Q: What does r²SCAN+rVV10 give for GaCuCl4 (#112)?
A: The M_tot is 0.00 μB per formula unit.

Q: What does GGA-PBEsol give for FeSc3C4 (#71)?
A: The M_tot is 0.57 μB per formula unit.

Q: What does r²SCAN give for Ca4Ba3 (#139)?
A: The M_tot is 0.00 μB per formula unit.

Task: estimate the r²SCAN+U result for Mn4F11 (#2).
Answer: M_tot 0.00 μB per formula unit

Task: estimate the r²SCAN result for thiospinel Sc2MnS4.
Answer: M_tot 0.00 μB per formula unit

Task: estimate the GGA-PBE result for hedenbergite (FeCaSi2O6) (remark: in its own antiferromagnetic order).
Answer: M_tot 0.00 μB per formula unit

Task: estimate the r²SCAN result for AlMn6Ge (#187) (remark: not the ground state).
Answer: M_tot 20.58 μB per formula unit

Task: estimate the r²SCAN result for NaPt2Cu3 (P6/mmm).
Answer: M_tot 0.00 μB per formula unit

Q: What does PBE+D3 give for barium gadolinium niobate double perovskite (#87)?
A: The M_tot is 7.0 μB per formula unit.

Task: estimate the r²SCAN result for Co2IrLu3 (#164) (remark: another spin order may be lower).
Answer: M_tot 1.02 μB per formula unit

Task: estimate the r²SCAN result for BiCa6O8 (#225).
Answer: M_tot 0.00 μB per formula unit

Q: What does r²SCAN give for YFe2Ge2 (I4/mmm)?
A: The M_tot is 5.29 μB per formula unit.